[r2SCAN] YSc2Zn9 in R-3m: Y 4d contribution to N(E_F) in states per eV per Y atom = 1.01, Sc 3d contribution to N(E_F) in states per eV per Sc atom = 1.63, Zn 3d contribution to N(E_F) in states per eV per Zn atom = 0.014